DFT results

At the r2SCAN level, WAlAcO6 in P-31c shows a calculated VBM–CBM gap of 3.43 eV.
According to HSE06, BN2H7 in Pbcn has a calculated VBM–CBM gap of 7.30 eV.
According to HSE06, MgSnP in C2/m has a calculated VBM–CBM gap of 0.29 eV.
At the HSE03 level, AlGaZn4O7 in P63/mmc (constrained to the Zn4InAlO7 lattice) shows a calculated VBM–CBM gap of 2.56 eV.
According to HSE06 with spin-orbit coupling, LuSbBr3 in P-3 has a calculated VBM–CBM gap of 1.31 eV.
At the HSE06 level, Nb2S in C2/m shows a calculated VBM–CBM gap of 0.00 eV.
According to HSE06, C22H14Cl2F4N6O2Zn in C2 has a calculated VBM–CBM gap of 3.30 eV.
According to LDA (VWN), InScN2 in I41/amd has a calculated VBM–CBM gap of 1.43 eV.